At the r2SCAN+rVV10 level, BaLaTe4 in C2/m shows an isochoric molar heat capacity at 50 K of 91.2 J/(mol K), an isochoric molar heat capacity at 100 K of 129.6 J/(mol K), an isochoric molar heat capacity at 200 K of 144.0 J/(mol K), an isochoric molar heat capacity at 298 K of 147.0 J/(mol K), an isochoric molar heat capacity at 600 K of 148.8 J/(mol K) and an isochoric molar heat capacity at 1000 K of 149.4 J/(mol K).

At the PBEsol+DMFT level, a (10-10) film of Ta2Nb (about 12 Å thick ({211} on the underlying cubic axes), with Zr for the outermost Ta) shows an electronic specific-heat coefficient γ of 9.975 mJ/(mol K²).

According to r²SCAN, the Ta-Mo compound TaMo3 in Immm, no. 71 has an energy above the convex hull of 10 meV per atom, a crystal binding energy relative to isolated atoms of 6.34 eV/atom, a DOS at the Fermi level of 0.43 per eV per atom, a bare linear specific-heat coefficient γ_b of 4.00 mJ/(mol K²), a calculated density of 12.05 g cm⁻³ and a ΔE_f with SOC of -0.134 eV/atom.

At the r²SCAN level, Ti2ZnN in R-3m shows an energy above the convex hull of 41 meV per atom, a crystal binding energy relative to isolated atoms of 5.04 eV/atom, a DOS at the Fermi level of 0.61 per eV per atom, a bare linear specific-heat coefficient γ_b of 5.76 mJ/(mol K²) and a calculated density of 5.63 g cm⁻³.

According to r2SCAN, harmonic, at constant volume, Sr6ScAl(BO3)6 in R-3 has a lattice specific heat at 298 K in the harmonic approximation (r2SCAN) of 531 J/(mol K).

At the PBEsol+DMFT level, the Ti-Pt-Al compound TiPt4Al in Cmmm, no. 65 (under biaxial strain of +3% in the (001) plane, other dimensions fixed) shows an electronic specific-heat coefficient γ of 6.822 mJ/(mol K²).

According to PBEsol+DMFT, the molybdenum phosphide Mo2P3 in P-6m2, no. 187 (ε_biax = +1.5% in the (0001) plane) has an electronic specific-heat coefficient γ of 2.705 mJ/(mol K²).

According to r²SCAN, Li4Sr3Si2N6 in C2/m, no. 12 has an isochoric molar heat capacity at 50 K of 38 J/(mol K), an isochoric molar heat capacity at 100 K of 99 J/(mol K), an isochoric molar heat capacity at 200 K of 206 J/(mol K), an isochoric molar heat capacity at 298 K of 270 J/(mol K), an isochoric molar heat capacity at 600 K of 340 J/(mol K) and an isochoric molar heat capacity at 1000 K of 362 J/(mol K).

According to r²SCAN, the yttrium iridium selenide Y7Ir2Se2 in Imm2, no. 44 has an energy above the convex hull of 13 meV per atom, a crystal binding energy relative to isolated atoms of 5.54 eV/atom, a DOS at the Fermi level of 0.54 per eV per atom, a bare linear specific-heat coefficient γ_b of 14.1 mJ/(mol K²), a calculated density of 7.00 g cm⁻³ and a ΔE_f with SOC of -1.157 eV/atom.

According to r²SCAN, the yttrium ruthenium germanide YRuGe in Pnma, no. 62 has an energy above the convex hull of 47 meV per atom, a crystal binding energy relative to isolated atoms of 5.53 eV/atom, a DOS at the Fermi level of 0.77 per eV per atom, a bare linear specific-heat coefficient γ_b of 5.46 mJ/(mol K²) and a calculated density of 7.80 g cm⁻³.

At the GGA-PBEsol level, Zr2CN in R-3m shows a wavenumber of the lowest-lying optical phonon at the Brillouin zone centre (negative if imaginary) of 172.9 cm^-1, a mean linear thermal expansivity at 300 K of 5.779 ppm/°C, a CTE perpendicular to c at 300 K of 5.774 ppm/°C, a CTE ∥ c at 300 K of 5.790 ppm/°C, a Grüneisen constant γ at 300 K of 1.673 and a Cp (300 K) of 78.16 J/(mol K).

According to r²SCAN, the scandium zinc aluminum germanide Sc3ZnAl3Ge2 in P-62m, no. 189 has an energy above the convex hull of 6 meV per atom, a crystal binding energy relative to isolated atoms of 4.18 eV/atom, a DOS at the Fermi level of 0.48 per eV per atom, a bare linear specific-heat coefficient γ_b of 10.26 mJ/(mol K²) and a calculated density of 4.48 g cm⁻³.

According to r²SCAN, the Sc-Ni-Ga compound Sc11Ni4Ga9 in Cmmm, no. 65 has an energy above the convex hull of 0.0 meV per atom, a crystal binding energy relative to isolated atoms of 4.36 eV/atom, a DOS at the Fermi level of 0.50 per eV per atom, a bare linear specific-heat coefficient γ_b of 28.3 mJ/(mol K²) and a calculated density of 5.40 g cm⁻³.

According to r²SCAN, the lanthanum ruthenium antimonide La4RuSb in P21/m, no. 11 has an energy above the convex hull of 83 meV per atom, a crystal binding energy relative to isolated atoms of 4.74 eV/atom, a DOS at the Fermi level of 0.78 per eV per atom, a bare linear specific-heat coefficient γ_b of 10.98 mJ/(mol K²), a calculated density of 6.71 g cm⁻³ and a ΔE_f with SOC of -0.643 eV/atom.

At the GGA-PBEsol level, LaGeNO2 in Imma, no. 74 shows a wavenumber of the lowest-lying optical phonon at the Brillouin zone centre (negative if imaginary) of 78.59 cm^-1, a mean linear thermal expansivity at 300 K of 10.41 ppm/°C, a Grüneisen constant γ at 300 K of 2.014, a Cp (300 K) of 102.25 J/(mol K) and an entropy at 298.15 K of 106.15 J/(mol K).

At the r²SCAN level, Co5RhIr4 in P-1 shows an energy above the convex hull of 73 meV per atom, a crystal binding energy relative to isolated atoms of 5.69 eV/atom, a DOS at the Fermi level of 0.76 per eV per atom, a bare linear specific-heat coefficient γ_b of 17.9 mJ/(mol K²), a calculated density of 15.33 g cm⁻³ and a ΔE_f with SOC of 0.058 eV/atom.